Calculated properties

monoclinic Ba$_{2}$UCu$_{2}$As$_{4}$ [C2/m] by r2SCAN+rVV10 -> states at Fermi level with spin-orbit coupling 0.61 per eV per atom